DFT results

According to TPSS, As4 Mg1 [#14] has a unit cell volume of 236.7 Å³ and a number of atoms in the cell of 10. According to r2SCAN+rVV10, Fe1 Ir1 Ta3 V3 [#146] has a unit cell volume (hexagonal axes, 24 atoms) of 351.7 Å³ and a volume per atom of 14.66 Å³. According to r²SCAN, Fe2 Pt1 Rh1 [#65] has a unit cell volume (Z = 2) of 108.3 Å³ and a volume per atom of 13.54 Å³. At the r2SCAN+rVV10 level, Bi1 O3 Rb3 [#198] shows a unit cell volume (28 atoms) of 651.8 Å³.